Q: What does r2SCAN give for the 193Ir Mössbauer spectrum of Y$_{3}$Ir$_{8}$Cu (space group R3m)?
A: The mean isomer shift δ with respect to metallic iridium is 1.10 mm/s.

Task: estimate the r2SCAN result for Fe$_{2}$NiIr$_{3}$ (space group Cmmm).
Answer: Ni-projected spin moment magnitude from a calculation with spin-orbit coupling 0.85 Bohr magnetons

Q: What does r2SCAN+U give for PdCr$_{2}$F$_{8}$ (space group P$\bar{1}$)?
A: The shear modulus is 29 GPa and the Young modulus is 67 GPa.

Task: estimate the r2SCAN+rVV10 with HSE06 band edges result for a Mo(110) coating on SnO$_{2}$(101) (remark: the interface didn't stay intact).
Answer: n-type barrier height -0.25 eV

Q: What does HSE06 give for the (01$\bar{1}$8) face of ordered CdTe$_{0.5}$Se$_{0.5}$ (space group R3m) (top layer Cd$_{2}$TeSe, then Cd$_{2}$TeSe, from the bulk band edges)?
A: The surface IP is 5.7 eV.

Q: What does r2SCAN give for Sr$_{5}$PdAu$_{2}$ (space group I4/mcm)?
A: The unscreened plasma frequency is 2.28 eV, the RMS Fermi velocity is 3.23 ×10⁵ m/s, the λ × ρ$_{0}$ is 33.4 ×10⁻¹⁶ Ω m², the min. plasma freq. is 2.14 eV, the max. plasma freq. is 2.35 eV and the ρ$_{0λ}$ along the best axis is 31.3 ×10⁻¹⁶ Ω m².

Q: What does r2SCAN give for Li4CaB10O16(OH)4 (space group Pnc2)?
A: The splitting of the top two valence bands is 0.00 eV.

Q: What does r2SCAN give for La$_{3}$Mg$_{2}$Ag$_{4}$ (space group C2/m)?
A: The unscreened Drude plasma frequency ħω_p is 3.09 eV, the lowest bare plasma energy over all polarisations is 2.64 eV, the lowest plasmon energy is 10.53 eV, the Q$_{LSP}$ (−ε′/ε″) at 633 nm is 0.88, the total solar absorptance of an opaque surface is 33 % and the visible light transmittance of a 10 nm film is 37 %.

Q: What does r2SCAN give for Y$_{2}$RhSi$_{3}$ (space group P6/mmm)?
A: The unscreened Drude plasma frequency ħω_p is 3.56 eV, the lowest bare plasma energy over all polarisations is 3.33 eV, the lowest plasmon energy is 16.64 eV, the total solar absorptance of an opaque surface is 49 %, the visible light transmittance of a 10 nm film is 26 % and the width of the energy range where the principal components of Re ε differ in sign is 0.00 eV.

Q: What does r2SCAN give for Li₂TlAgCl₆ (space group R3, No. 146)?
A: The energy above the convex hull is 6 meV atom⁻¹, the atomisation energy per atom is 2.89 eV/atom, the theoretical density is 4.01 g cm⁻³ and the formation energy E$_{f}$ calculated with spin–orbit coupling (SOC) is -1.295 eV/atom.

Task: estimate the r2SCAN+rVV10 result for Ba$_{2}$MgScSe$_{5}$ (space group Cmc2$_{1}$) (remark: metallic, and in good metals electrons carry most of the heat).
Answer: Pugh's ratio B/G 2.67, longitudinal wave velocity 3.53 km/s, transverse wave speed c$_{T}$ 1.76 km/s, average speed of sound 1.98 km/s, Debye temperature 194 K and κ$_{min}$ 0.43 W/m-K

Task: estimate the PBEsol result for Ru$_{2}$NiSn (space group P4/mmm).
Answer: calculated electronic band gap 0.0 eV

Q: What does r2SCAN+rVV10 give for C5H4O3 (space group P21/c)?
A: The C 2p orbital occupancy per atom is 2.6, the centre of gravity of the occupied C 2p states with respect to the top of the valence band is -5.02 eV, the H 1s orbital occupancy per atom is 0.6, the centre of gravity of the occupied H 1s states with respect to the top of the valence band is -6.81 eV, the O 2p orbital occupancy per atom is 4.5 and the centre of gravity of the occupied O 2p states with respect to the top of the valence band is -4.51 eV.

Task: estimate the LDA result for ordered BeCdSe$_{0.5}$Te$_{1.5}$ (space group Fmm2).
Answer: calculated electronic band gap 1.2 eV

Q: What does r2SCAN+rVV10 give for glassy Se$_{0.56}$Sb$_{0.31}$S$_{0.13}$ (remark: a learned potential made the glass)?
A: The specific heat capacity in the harmonic approximation at 500 K is 0.285 kJ/(kg K) and the specific heat capacity in the harmonic approximation at 600 K is 0.286 kJ/(kg K).

Task: estimate the HSE06 result for the (110) face of Sr$_{2}$GaSbO$_{6}$ (space group Fm$\bar{3}$m) (top layer half a plane of O, then Sr$_{2}$GaSbO$_{2}$, from the bulk band edges).
Answer: E$_{vac}$ − E$_{CBM}$ 4.9 eV

Q: What does r2SCAN+U give for Ce$_{3}$(BO$_{3}$)$_{2}$Cl$_{3}$ (space group P6$_{3}$/m)?
A: The c$_{v}$ at 298 K is 0.406 kJ/(kg K).

Q: What does r2SCAN give for V$_{2}$Ru$_{3}$Ir$_{3}$ (space group R$\bar{3}$m) ([0001], [11$\bar{2}$0] shear strain component = +3.6%)?
A: The DOS within ~0.2 eV of E$_{F}$ is 0.756 states/eV per atom, the ΔE vs. the undeformed cell is 8.746 meV atom⁻¹ and the shear stress σ$_{s}$ is 5.729 GPa.

Task: estimate the r2SCAN result for a neutral W vacancy in W7Mo (space group Im-3m) (site 8c at 0.25 0.25 0.25, W-rich).
Answer: E$_{f}$ 3.5 eV

Task: estimate the r2SCAN result for an a-SiO$_{2}$/largely crystalline HfO$_{2}$ stack with a dipole layer of 75% La/25% Hg oxide (remark: a learned potential made the glass).
Answer: threshold voltage shift ΔV$_{th}$ -0.756 V, thickness increase 2.830 Å and formation energy per cation from the crystalline oxide -0.384 eV

Q: What does HSE06 give for LiGa(NH$_{2}$)$_{4}$ (space group P2$_{1}$)?
A: The calculated monolayer bandgap E$_{g}$ is 4.50 eV.

Task: estimate the PBEsol result for Zr3PbO8 (space group P-43m).
Answer: lowest q = 0 optical phonon frequency ν$_{opt}$ (minus sign if imaginary) 69.90 1/cm, average ε$_{∞}$ 6.200, polarization-averaged long-wavelength refractive index 2.490 and Δn (n$_{e}$ − n$_{o}$) 0.000

Task: estimate the r2SCAN result for Ba$_{2}$In$_{2}$Sn (space group C2/m).
Answer: electronic DOS at the Fermi energy 0.39 per eV per atom

Q: What does HSE06 give for RbAg2FeV2O8 (space group P-3)?
A: The calculated electronic band gap is 3.2 eV.